DFT results

Ag3ZrF7 (space group Cm) was studied in DFT (PBEsol), where its unit cell volume equals 320.9 Å³ and its number of formula units Z equals 2. Na2Li2MgZnTe4 (space group Cm) was studied in DFT (r2SCAN), where its unit-cell volume (20 atoms) equals 544.6 Å³ and its volume per atom equals 27.23 Å³. As2O2S (space group Pmn21) was studied in r²SCAN+rVV10, where its conventional cell volume equals 186.4 Å³ and its number of formula units Z equals 2. Ca4SnPbO8 (space group P2/m) was studied in DFT (PBE), where its unit cell volume equals 194.6 Å³ and its number of formula units Z equals 1.